Simulation summary

With PET-OMAD-S (machine-learned potential), we obtain for SrGaGeH (space group P3m1) a 298.15 K entropy of 118.88 J/(mol K).
Calculations on Ni4AlB4 (space group Immm, orthorhombic) with PBEsol, quasi-harmonic to first order, at constant pressure, with the electrons' part, if any yield a constant-pressure heat capacity at 300 K calculated with PBEsol of 177.3 J/(mol K).
Calculations on NeIr4P12 (space group Im-3, cubic) (element: Ne) with PBEsol, harmonic yield a PBEsol first phonon gap edge ratio (upper/lower, 1 if gapless) of 1.21, an E_ZPE from PBEsol phonons of 56.7 meV/atom, a PBEsol vibrational entropy S_vib at 298 K of 345 J/(mol K), a phonon band centre of the Ne sublattice (DFT-PBEsol) of 162 cm⁻¹, an average force constant of the Ne atoms from DFT-PBEsol of 32 N/m and a single-axis r.m.s. vibration amplitude of neon at 0 K calculated with the PBEsol functional of 0.0723 angstrom.
When LiF (Fm-3m) is measured, the standard entropy is 8.6 cal/(mol K) (298 K). With r2SCAN, harmonic, we obtain for LiF a high-to-low edge ratio of the lowest-lying vibrational band gap at the r2SCAN level (1 if no gap opens) of 1, a ZPVE (r²SCAN) of 62.5 meV/atom and a vibrational entropy S_vib at 298 K (r2SCAN) of 34.2 J/(mol K).
With a learned potential, harmonic, at constant volume, on a structure that the potential relaxed and DFT didn't, we obtain for La3BS6 (space group Cmc21) a harmonic heat capacity at 298 K by a learned potential of 219 J/(mol K).
Calculations on Hg2CrO5 (space group P-1, triclinic) with r2SCAN+U+rVV10, harmonic yield a ratio of upper to lower edge of the lowest phonon band gap (r2SCAN+U, 1 if no gap) of 1.08, an E_ZPE (r²SCAN+U) of 62.7 meV/atom and a vibrational entropy at 298 K (r2SCAN+U) of 221.6 J/(mol K).
When ZnSe (α, F-43m) is measured, the standard entropy is 68.1 J/(mol K) (298.15 K, Knudsen effusion). Calculations on hexagonal ZnSe with PET-OMAD-S (machine-learned potential) yield a 298.15 K entropy of 72.76 J/(mol K).
Calculations on NiAs-type TiAs (space group P63/mmc) with DFT (PBEsol) yield a 298.15 K entropy of 57.88 J/(mol K).
With PBEsol, quasi-harmonic to first order, at constant pressure, with the electrons' part, if any, we obtain for Rb2Mo3As3 (space group P-6m2, hexagonal) a constant-pressure heat capacity at 300 K calculated with PBEsol of 196.8 J/(mol K).
Calculations on IrF3 (space group R-3c, rhombohedral) with DFT (PBEsol) yield a lowest zone-center optical phonon frequency (negative if imaginary) of 162.7 cm⁻¹, an average linear thermal expansion coefficient at 300 K of 10.82 ×10⁻⁶ K⁻¹, an average Grüneisen parameter at 300 K of 0.752, a molar heat capacity at constant pressure and 300 K of 80.32 J/(mol K) and a 298.15 K entropy of 87.76 J/(mol K).
Calculations on Ba3In2P4 (space group Pnnm, orthorhombic) with a learned potential, harmonic, at constant volume, on a structure that the potential relaxed and DFT didn't yield a harmonic heat capacity at 298 K by a learned potential of 211.5 J/(mol K).
With PBEsol, harmonic, we obtain for alpha-LiGaO2 (space group R-3m) a PBEsol first phonon gap edge ratio (upper/lower, 1 if gapless) of 1, an E_ZPE from PBEsol phonons of 66.4 meV/atom, a PBEsol vibrational entropy S_vib at 298 K of 67.2 J/(mol K) and a PBEsol harmonic phonon heat capacity CV at 298 K of 77.2 J/(mol K).
Measurements on TiB2 (P6/mmm) find a linear thermal expansion coefficient of 7.8 10⁻⁶/K (mean coefficient), a heat capacity of 44.3 J/(mol K) (298 K) and a standard entropy of 28.48 J/(mol K) (298.15 K, adiabatic calorimetry). Calculations on AlB2-type TiB2 (space group P6/mmm, hexagonal) with DFT (PBEsol) yield an average linear thermal expansion coefficient at 300 K of 4.628 ×10⁻⁶ K⁻¹, an average Grüneisen parameter at 300 K of 1.274, a molar heat capacity at constant pressure and 300 K of 43.65 J/(mol K) and a 298.15 K entropy of 26.916 J/(mol K).
Calculations on Gd4O5Se (space group P-3m1, trigonal) with a learned potential, harmonic, at constant volume, on a structure that the potential relaxed and DFT didn't yield a harmonic heat capacity at 298 K by a learned potential of 213 J/(mol K).
With PET-OMAD-S (machine-learned potential), we obtain for GaBSb2 (space group P-4m2, tetragonal) a lowest zone-center optical phonon frequency (negative if imaginary) of 80.32 cm⁻¹, an average linear thermal expansion coefficient at 300 K of 5.363 ×10⁻⁶ K⁻¹, an in-plane (⊥ c) coefficient of linear thermal expansion at 300 K of 5.350 ×10⁻⁶ K⁻¹, a linear expansion coefficient α∥c at 300 K of 5.390 ×10⁻⁶ K⁻¹, an average Grüneisen parameter at 300 K of 0.703 and a molar heat capacity at constant pressure and 300 K of 87.92 J/(mol K).
Calculations on NaCl-type SrSe with DFT (PBEsol) yield an average linear thermal expansion coefficient at 300 K of 14.41 ×10⁻⁶ K⁻¹, an average Grüneisen parameter at 300 K of 1.457, a molar heat capacity at constant pressure and 300 K of 49.40 J/(mol K) and a 298.15 K entropy of 81.20 J/(mol K).
With a learned potential, harmonic, on a structure that the potential relaxed and DFT didn't, we obtain for Li2CdAl2Te5 (space group C2, monoclinic) a MLIP ratio of the top to the bottom of the first phonon gap (1 if gapless) of 1.04, a ZPE (MLIP) of 33.9 meV/atom and a vibrational entropy at 298 K from a machine-learning potential of 366 J/(mol K).
As measured, InF3 (R-3c) has a standard entropy of 110 J/(mol K) (298 K). With PET-OMAD-S (machine-learned potential), we obtain for InF3 (space group R-3c, rhombohedral) a 298.15 K entropy of 110.40 J/(mol K).
With PET-OMAD-S (machine-learned potential), we obtain for ordered Cd0.5Hg0.5S (space group P-4m2, tetragonal) an average linear thermal expansion coefficient at 300 K of 3.420 ×10⁻⁶ K⁻¹, an average Grüneisen parameter at 300 K of 0.393, a molar heat capacity at constant pressure and 300 K of 46.74 J/(mol K) and a 298.15 K entropy of 80.58 J/(mol K).
Calculations on Ti2MoSnH2 (space group P4_2/mmc, tetragonal) (element: H) with a learned potential, harmonic, at constant volume, on a structure that the potential relaxed and DFT didn't yield a harmonic heat capacity at 298 K by a learned potential of 97.8 J/(mol K).
Calculations on Nb4Fe4SbAs3 (space group P-43m) with DFT (PBEsol) yield an average linear thermal expansion coefficient at 300 K of 6.515 ×10⁻⁶ K⁻¹, an average Grüneisen parameter at 300 K of 1.620, a molar heat capacity at constant pressure and 300 K of 273.2 J/(mol K), a 298.15 K entropy of 310.4 J/(mol K) and a Δn (ne − no) of 0.000.
With DFT (PBE), we obtain for ordered RbBr0.5Cl0.5 (space group P4/mmm, tetragonal) an average linear thermal expansion coefficient at 300 K of 44.93 ×10⁻⁶ K⁻¹, an average Grüneisen parameter at 300 K of 1.717, a molar heat capacity at constant pressure and 300 K of 52.76 J/(mol K) and a 298.15 K entropy of 105.98 J/(mol K).
Calculations on ordered InSb0.75P0.25 (space group P-43m, cubic) with DFT (PBEsol) yield an average linear thermal expansion coefficient at 300 K of 5.264 ×10⁻⁶ K⁻¹, an average Grüneisen parameter at 300 K of 0.604, a molar heat capacity at constant pressure and 300 K of 47.88 J/(mol K) and a 298.15 K entropy of 83.20 J/(mol K).
With PET-OMAD-S (machine-learned potential), we obtain for Cu3Au-type Pt3Sn a lowest zone-center optical phonon frequency (negative if imaginary) of 92.06 cm⁻¹, an average linear thermal expansion coefficient at 300 K of 10.94 ×10⁻⁶ K⁻¹, an average Grüneisen parameter at 300 K of 2.678, a molar heat capacity at constant pressure and 300 K of 99.80 J/(mol K) and a 298.15 K entropy of 173.36 J/(mol K).